Calculated properties

Q: What does DFT-PBEsol give for InGa2AlAs4 (Pmm2) (+1.6% biaxial strain in the (100) plane)?
A: The lowest zone-center optical phonon frequency (negative if imaginary) is 52.79 cm^-1.

Task: estimate the optPBE-vdW result for YCuSe2 (R-3m).
Answer: lowest zone-center optical phonon frequency (negative if imaginary) 61.12 cm^-1

Task: estimate the DFT-r2SCAN result for PbGe4C (I-4m2) (at 3 GPa).
Answer: lowest zone-center optical phonon frequency (negative if imaginary) 20.82 cm^-1

Task: estimate the PET-OMat-S (machine-learned potential) result for In<sub>2</sub>B<sub>2</sub>N<sub>3</sub>As (Pmm2).
Answer: lowest zone-center optical phonon frequency (negative if imaginary) -251.3 cm^-1

Task: estimate the MACE-MPA-0+D3(BJ) (machine-learned potential) result for Cu<sub>3</sub>AgO<sub>2</sub> (P2) (constrained to the InCu<sub>3</sub>O<sub>2</sub> lattice) (remark: doubtful: it relaxed to a cell whose proportions differ from the given one's by over 8%).
Answer: lowest zone-center optical phonon frequency (negative if imaginary) 34.72 cm^-1

Task: estimate the DFT-r2SCAN result for InGaBAlP<sub>4</sub> (Pm).
Answer: lowest zone-center optical phonon frequency (negative if imaginary) 67.44 cm^-1

Task: estimate the DFT-PBEsol result for SrGeSn<sub>2</sub>O<sub>6</sub> (Imm2) (remark: doubtful: this method may have relaxed the cell to another structure than the given one).
Answer: lowest zone-center optical phonon frequency (negative if imaginary) 67.13 cm^-1 and average electronic part of the relative permittivity 5.191

Task: estimate the DFT (LDA) result for ordered Hf<sub>0.5</sub>Zr<sub>0.5</sub> (P-6m2) (+1% biaxial strain parallel to (0001)).
Answer: lowest zone-center optical phonon frequency (negative if imaginary) 76.24 cm^-1

Q: What does PET-OMat-S (machine-learned potential) give for Ta2V2WMo (P4mm)?
A: The lowest zone-center optical phonon frequency (negative if imaginary) is 48.48 cm^-1.

Q: What does PET-OMAD-S (machine-learned potential) give for HfY<sub>2</sub>P<sub>3</sub> (P-3m1)?
A: The lowest zone-center optical phonon frequency (negative if imaginary) is 104.1 cm^-1.

Q: What does DFT-HSE06 give for MoIr (Cmmm)?
A: The lowest zone-center optical phonon frequency (negative if imaginary) is -143.8 cm^-1.

Task: estimate the PET-MAD-S 1.6 (machine-learned potential) result for Hf6PtAl2 (P-62m).
Answer: lowest zone-center optical phonon frequency (negative if imaginary) 79.27 cm^-1

Task: estimate the PET-OMat-S (machine-learned potential) result for PdZr<sub>2</sub>Hf (P4/mmm).
Answer: lowest zone-center optical phonon frequency (negative if imaginary) 87.07 cm^-1

Q: What does DFT-r2SCAN give for Ga<sub>7</sub>As<sub>6</sub>P (I-4m2)?
A: The lowest zone-center optical phonon frequency (negative if imaginary) is 51.21 cm^-1, the isotropic average of the lattice thermal conductivity tensor at 300 K is 31.38 W m⁻¹ K⁻¹, the in-plane (⊥ c) lattice thermal conductivity at 300 K is 35.93 W m⁻¹ K⁻¹ and the average κ<sub>L</sub> at 300 K (isotopically pure) is 32.03 W m⁻¹ K⁻¹.

Q: What does r²SCAN+D3(BJ) give for HgSbP (Cm)?
A: The lowest zone-center optical phonon frequency (negative if imaginary) is 26.01 cm^-1.

Q: What does DFT-PBEsol give for K2ThSb2 (P-3m1)?
A: The lowest zone-center optical phonon frequency (negative if imaginary) is 83.23 cm^-1.

Task: estimate the DFT-PBEsol result for Cu<sub>3</sub>Hg<sub>2</sub>Zn (P-3m1).
Answer: lowest zone-center optical phonon frequency (negative if imaginary) 55.72 cm^-1

Q: What does PET-OMat-S (machine-learned potential) give for Sc3Co6In2Ga (C2/m)?
A: The lowest zone-center optical phonon frequency (negative if imaginary) is 88.35 cm^-1.

Q: What does DFT-PBEsol give for Zn<sub>3</sub>Pt<sub>2</sub>Sr (P6/mmm)?
A: The lowest zone-center optical phonon frequency (negative if imaginary) is 85.56 cm^-1, the phonon resistivity ρ<sub>ph</sub> perpendicular to c at T = 300 K is 17.70 micro-ohm cm, the phonon contribution to the c-axis resistivity at 300 K is 5.926 micro-ohm cm, the EPC constant λ is 0.374 and the electron mean free path at 300 K is 10.61 nm.

Task: estimate the DFT-PBEsol result for cadmium metaniobate (CdNb<sub>2</sub>O<sub>6</sub>) (C2/m).
Answer: lowest zone-center optical phonon frequency (negative if imaginary) 84.74 cm^-1

Task: estimate the PET-OMAD-S (machine-learned potential) result for GaAlNa<sub>2</sub>S<sub>4</sub> (I-4).
Answer: lowest zone-center optical phonon frequency (negative if imaginary) 87.27 cm^-1

Q: What does HSE06+D3 give for hafnium trisulphide (HfS<sub>3</sub>) (P2<sub>1</sub>/m) (+3% axial strain along [100] at fixed cross-section)?
A: The lowest zone-center optical phonon frequency (negative if imaginary) is 62.54 cm^-1.

Task: estimate the DFT-r2SCAN result for Sc<sub>2</sub>Hg<sub>2</sub>Ag<sub>2</sub>TeS<sub>5</sub> (P1).
Answer: lowest zone-center optical phonon frequency (negative if imaginary) 21.89 cm^-1

Task: estimate the rigid-ion Morse (force field) result for magnesium orthogermanate (Mg<sub>2</sub>GeO<sub>4</sub>) (Imma) (+2% axial strain along [001] at fixed cross-section).
Answer: lowest zone-center optical phonon frequency (negative if imaginary) 144.6 cm^-1

Task: estimate the DFT-r2SCAN result for V3Mo5 (P4/mmm) (at 12 GPa).
Answer: lowest zone-center optical phonon frequency (negative if imaginary) 72.75 cm^-1

Q: What does DFT-PBEsol give for GaIn<sub>3</sub>Ag<sub>4</sub>O<sub>8</sub> (P-3m1)?
A: The lowest zone-center optical phonon frequency (negative if imaginary) is 16.99 cm^-1, the isotropic average of the lattice thermal conductivity tensor at 300 K is 9.866 W m⁻¹ K⁻¹, the in-plane (⊥ c) lattice thermal conductivity at 300 K is 8.578 W m⁻¹ K⁻¹, the lattice thermal conductivity κ<sub>L</sub> along c at 300 K is 12.44 W m⁻¹ K⁻¹ and the average κ<sub>L</sub> at 300 K (isotopically pure) is 9.915 W m⁻¹ K⁻¹.

Q: What does DFT-PBEsol give for CdAg<sub>2</sub>SiTe<sub>4</sub> (I-42m)?
A: The lowest zone-center optical phonon frequency (negative if imaginary) is 27.76 cm^-1.

Task: estimate the PET-MAD-S 1.6+D3(BJ) (machine-learned potential) result for Cd<sub>2</sub>RbCsP<sub>2</sub> (P4mm) (-1.6% biaxial strain parallel to (001)).
Answer: lowest zone-center optical phonon frequency (negative if imaginary) 66.80 cm^-1

Task: estimate the MACE-MPA-0 (machine-learned potential) result for Zn<sub>2</sub>CdMgSe<sub>2</sub>S<sub>2</sub> (C2) (-2.25% biaxial strain parallel to (001)).
Answer: lowest zone-center optical phonon frequency (negative if imaginary) 62.53 cm^-1

Q: What does DFT-r2SCAN give for MgAg2SnS4 (P-42m)?
A: The lowest zone-center optical phonon frequency (negative if imaginary) is 30.17 cm^-1, the isotropic average of the lattice thermal conductivity tensor at 300 K is 1.246 W m⁻¹ K⁻¹ and the in-plane (⊥ c) lattice thermal conductivity at 300 K is 1.415 W m⁻¹ K⁻¹.

Task: estimate the DFT-PBEsol result for LiCaZnF6 (P312).
Answer: lowest zone-center optical phonon frequency (negative if imaginary) 113.7 cm^-1

Q: What does DFT-PBEsol give for YSeO<sub>3</sub>F (P2<sub>1</sub>/m) ([100] axis strained uniaxially by +0.75%)?
A: The lowest zone-center optical phonon frequency (negative if imaginary) is 49.34 cm^-1, the average electronic part of the relative permittivity is 3.031 and the n<sub>∞</sub> (orientational average) is 1.741.